Simulation summary

- InAl2P2As (P63mc), (10-10) face, 6.9 Å thick: MGGAC conduction band minimum below the vacuum level 3.9 eV
- sodium gold oxide NaAuO2 (Cmcm), (010) face, Na-terminated, with 2 O beneath, from the bulk band edges: HSE06 conduction band minimum below the vacuum level 1.5 eV
- Y3NbO7 (P-1), (102) surface, ending in O over O and O, from the bulk band edges: r²SCAN conduction band minimum below the vacuum level 3.3 eV
- CuMoO4-III (P-1), (001) surface, ending in O over O and Mo, from the bulk band edges: r²SCAN conduction band minimum below the vacuum level 7.1 eV